Calculated properties

Ca8PtN4 [F-43m] / r²SCAN (remark: without LO-TO splitting) / maximum zone-center phonon frequency (no LO-TO splitting): 484 cm⁻¹
C8H6Se2 [P21/c], at 3 GPa / rVV10 (remark: without LO-TO splitting) / maximum zone-center phonon frequency (no LO-TO splitting): 3181 cm⁻¹
A15 vanadium-gallium [Pm-3n], +3% biaxial strain in the (001) plane, other dimensions held / PET-MAD-S 1.6 (machine-learned potential) (remark: without LO-TO splitting) / maximum zone-center phonon frequency (no LO-TO splitting): 234 cm⁻¹
MgPdGa [I4mm] / GGA-PBEsol (remark: without LO-TO splitting) / maximum zone-center phonon frequency (no LO-TO splitting): 295 cm⁻¹
Be2SnSiAs4 [I-4] / PET-OMat-S (machine-learned potential) (remark: without LO-TO splitting) / maximum zone-center phonon frequency (no LO-TO splitting): 548 cm⁻¹